DFT results

r²SCAN predicts that CuAu3GaAl (space group P21/m) has a mean Bader charge (Cu) of -0.01 e, a mean Bader charge (Au) of -0.84 e, a mean Bader charge (Ga) of 0.55 e and a mean Bader charge (Al) of 1.96 e. r2SCAN+rVV10 gives C12H11ClN4O2 (space group P-1) a mean Bader charge (C) of 0.42 e, a mean Bader charge (H) of 0.09 e, a mean Bader charge (O) of -1.22 e, a mean Bader charge (N) of -0.84 e and a mean Bader charge (Cl) of -0.25 e. r²SCAN gives ErPt4In (space group F-43m) a mean Bader charge (Er) of 1.79 e, a mean Bader charge (Pt) of -0.62 e and a mean Bader charge (In) of 0.70 e. r²SCAN gives Au2CaSrP2 (space group P-3m1) a mean Bader charge (Sr) of 1.47 e, a mean Bader charge (Ca) of 1.48 e, a mean Bader charge (Au) of -0.65 e and a mean Bader charge (P) of -0.83 e. r²SCAN gives TiNbPd (space group P4/nmm) a mean Bader charge (Ti) of 1.23 e, a mean Bader charge (Nb) of -0.26 e and a mean Bader charge (Pd) of -0.98 e. r²SCAN predicts that perovskite IrCaO3 has a mean Bader charge (Ca) of 1.60 e, a mean Bader charge (Ir) of 1.72 e and a mean Bader charge (O) of -1.11 e. r²SCAN predicts that AuCaSrSi3 (space group Fmmm) has a mean Bader charge (Sr) of 1.41 e, a mean Bader charge (Ca) of 1.42 e, a mean Bader charge (Au) of -1.38 e and a mean Bader charge (Si) of -0.48 e. r2SCAN+rVV10 gives La4AsS2 (space group Cmcm) a mean Bader charge (La) of 1.28 e, a mean Bader charge (As) of -1.87 e and a mean Bader charge (S) of -1.63 e. r2SCAN+U predicts that SrCo3P4O14 (space group P2_1/c) has a mean Bader charge (Sr) of 1.72 e, a mean Bader charge (Co) of 1.49 e, a mean Bader charge (P) of 3.88 e and a mean Bader charge (O) of -1.55 e. r2SCAN+rVV10 gives USr2Na2S6 (space group C2/m) a mean Bader charge (Na) of 0.87 e, a mean Bader charge (Sr) of 1.52 e, a mean Bader charge (U) of 2.21 e and a mean Bader charge (S) of -1.16 e. r²SCAN gives VCo9Al2 (space group P4/mmm) a mean Bader charge (V) of 1.05 e, a mean Bader charge (Co) of -0.54 e and a mean Bader charge (Al) of 1.89 e. r2SCAN+U gives NaCoS2O8 (space group C2/m) a mean Bader charge (Na) of 0.92 e, a mean Bader charge (Co) of 1.86 e, a mean Bader charge (S) of 4.09 e and a mean Bader charge (O) of -1.37 e. r²SCAN predicts that Zn6Ce2Ge3 (space group P-62m) has a mean Bader charge (Ce) of 1.42 e, a mean Bader charge (Zn) of 0.03 e and a mean Bader charge (Ge) of -1.00 e. r²SCAN predicts that Sr2GeO4 (space group P2_1/c) has a mean Bader charge (Sr) of 1.63 e, a mean Bader charge (Ge) of 2.36 e and a mean Bader charge (O) of -1.41 e. r²SCAN predicts that Ti4Ni3Ga (space group R-3m) has a mean Bader charge (Ti) of 1.24 e, a mean Bader charge (Ni) of -1.36 e and a mean Bader charge (Ga) of -0.86 e. r²SCAN predicts that GaSc2Ge (space group P2_1/m) has a mean Bader charge (Sc) of 1.49 e, a mean Bader charge (Ga) of -1.30 e and a mean Bader charge (Ge) of -1.68 e.